Computed values

Within r2SCAN+rVV10, NbK$_{2}$I$_{4}$Br$_{2}$ (C2/m) is found to have a size of the spin moment per niobium atom with spin-orbit interaction included of 0.67 μB.

Al$_{2}$PrSi$_{2}$ (P-3m1) was studied in r²SCAN, where its 5d-projected electron count per Pr site in the occupied bands equals 2.3, its normalized first moment of the occupied Pr 5d projected density of states about E$_{F}$ equals -2.77 eV, its 3p-projected electron count per Al site in the occupied bands equals 1.9, its normalized first moment of the occupied Al 3p projected density of states about E$_{F}$ equals -4.75 eV, its 3p-projected electron count per Si site in the occupied bands equals 3.1 and its normalized first moment of the occupied Si 3p projected density of states about E$_{F}$ equals -3.32 eV.

Within r²SCAN, Ca3GaN3 (P63/m) is found to have a calcium electric field gradient (V$_{zz}$) of 4.56 ×10²¹ V/m², a quadrupole asymmetry parameter for calcium of 0.08, a magnitude of C$_{Q}$(Ca) of 4.50 MHz, a highest NQR transition frequency for Ca of 0.964 MHz, a gallium electric field gradient (V$_{zz}$) of 20.1 ×10²¹ V/m² and a quadrupole asymmetry parameter for gallium of 0.00.

Within r²SCAN, CuCmOS (P4/nmm) is found to have an E(VB) − E(VB−1) in the spin channel of the valence-band maximum of 0.00 eV.

Within r²SCAN, SrCsCO$_{3}$F (P-6m2) is found to have a calculated band gap E$_{g}$ of 4.88 eV.

Ag4GeP10 (R3m) was studied in r²SCAN, where its width of the photon-energy range with hyperbolic dispersion equals 0.00 eV and its average imaginary part of the interband relative permittivity (800–2500 nm) equals 3.0.

Within r2SCAN+rVV10, Ru$_{4}$Si$_{3}$(001) [Pnma] on top of GeTe(100) [Fm-3m] (remark: this method failed a lab check: work of separation) is found to have a W$_{sep}$ of 2.09 J m⁻².

Within r2SCAN+rVV10, the (101) HgBa$_{2}$S$_{3}$ surface (Pnma) (terminated by Ba over S, S and S) is found to have a filled surface-state level above E$_{v}$ of 0.22 eV, an energy separation of unfilled surface states below the conduction-band bottom of 0.14 eV and a tensile surface stress τ averaged over in-plane directions of -0.2 N/m.

Ag$_{3}$LaS$_{3}$ (R-3) was studied in r²SCAN, where its m$_{e}$* equals 0.30 m_e.

ZnPt$_{2}$Sc$_{2}$ (Immm) was studied in r²SCAN, where its unscreened Drude plasma energy equals 4.31 eV, its smallest eigenvalue of the unscreened plasma frequency tensor equals 2.63 eV, its energy of the lowest plasmon mode equals 12.86 eV, its fraction of incident sunlight absorbed by an opaque specimen equals 45 %, its T$_{vis}$ of a 10 nm film equals 34 % and its width of the photon-energy range with hyperbolic dispersion equals 0.00 eV.

MnMg$_{3}$N$_{4}$ (Pmn2$_{1}$) (at 300 kelvin) was studied in r²SCAN, where its median free path of the heat carriers equals 80 nm, its median velocity of the phonons responsible for heat conduction equals 4.0 km s⁻¹ and its thermal-conductivity-weighted median phonon lifetime equals 18 ps.

V$_{2}$ScYO$_{8}$ (I-4m2) (at 300 kelvin) was studied in r²SCAN, where its lattice component of thermal conductivity (κ$_{l}$) equals 2.9 W m-1 K-1, its lattice thermal conductivity without isotope scattering equals 2.9 W m-1 K-1, its lattice thermal conductivity of a polycrystal with 100 nm grains equals 2.6 W m-1 K-1, its lattice heat diffusivity equals 1.2 mm²/s, its constant-volume heat capacity equals 2.45 MJ/(m³ K) and its heat-capacity-weighted anharmonic linewidth-to-frequency ratio in percent equals 5.0.

Within MACE-MPA-0 (machine-learned potential), TaGaBaO$_{5}$ (C2/c) is found to have a polycrystalline shear modulus in the Voigt-Reuss-Hill approximation of 43.92 GPa, a Young's modulus E in the Hill approximation of 117.1 GPa, a VRH Poisson's ratio of 0.333, a longitudinal wave speed c$_{L}$ in a polycrystal of 5.206 km s⁻¹, a polycrystalline transverse sound velocity of 2.606 km s⁻¹ and a θ$_{D}$^el of 352.7 K.

the (100) SnRh$_{2}$Ti surface (I4/mmm) (4.1 Å slab) was studied in r2SCAN+SOC (remark: doubtful: it includes the strain energy of another functional's geometry), where its γ$_{surf}$ equals 1.90 J m⁻².

Within r²SCAN, AlZn$_{2}$Ni$_{3}$ (P4/mmm) is found to have a C11 of 215 GPa, a C12 of 134 GPa, a C13 of 167 GPa, a C33 of 174 GPa, a C44 of 128 GPa and a C66 of 103 GPa.

Mg$_{2}$SeTe (P3m1) was studied in PBEsol, where its atomic volume equals 29.6 Å³ per atom.

Ga$_{2}$Au$_{4}$Ag (C2/m) was studied in r²SCAN, where its C$_{abs}$/V of a small sphere in water (400–700 nm) equals 15 μm²/μm³ and its C$_{abs}$/V of a small sphere in water (700–1350 nm) equals 3.0 μm²/μm³.

V$_{2}$O$_{2}$CN$_{2}$ (P-3m1) was studied in r2SCAN+SOC, where its orbital moment per V atom (M ∥ c) equals -0.024 μB and its orbital magnetic moment of vanadium with spins along the a axis equals -0.030 μB.

YPt$_{3}$(110) [Pm-3m] on top of MgGeAs$_{2}$(110) [I-42d] was studied in r2SCAN+rVV10 (remark: this method failed a lab check: work of separation), where its W$_{sep}$ equals 2.87 J m⁻².

CoMgIO$_{6}$ (P312) was studied in r²SCAN, where its mean Bader atomic volume of magnesium equals 5.0 Å^3, its mean Bader atomic volume of cobalt equals 7.0 Å^3, its mean Bader atomic volume of iodine equals 8.5 Å^3 and its mean Bader atomic volume of oxygen equals 12.4 Å^3.

Ga$_{2}$Ir$_{3}$Ti (P4/mmm) was studied in r²SCAN, where its ω$_{p}$ equals 5.40 eV, its Fermi velocity v$_{F}$ (rms) equals 7.55 ×10⁵ m/s, its product of resistivity and mean free path equals 14.0 ×10⁻¹⁶ Ω m², its lowest plasma frequency ω$_{p}$ equals 5.18 eV, its max. plasma freq. equals 5.83 eV and its figure of merit ρλ along the optimal transport axis equals 13.1 ×10⁻¹⁶ Ω m².

Within HSE06, interstitial sulfur (S$_{\mathrm{i}}$) in ZnCdS$_{2}$ (Pna2$_{1}$) is found to have a double donor level (2+/+) above E$_{v}$ of 0.48 eV, a double donor level (2+/+) below E$_{c}$ of 2.21 eV, a donor level (+/0) above E$_{v}$ of 0.61 eV and a donor level (+/0) below E$_{c}$ of 2.08 eV.

Within HSE06, NbMnBa$_{2}$O$_{6}$ (I4/mmm) is found to have a calculated min. direct gap of 2.81 eV.

Ba$_{8}$Sb$_{5}$S (I-4) was studied in r2SCAN+rVV10, where its sulfur electric field gradient (V$_{zz}$) equals 1.90 ×10²¹ V/m², its quadrupole asymmetry parameter for sulfur equals 0.00, its magnitude of C$_{Q}$(S) equals 3.19 MHz and its highest NQR transition frequency for S equals 1.60 MHz.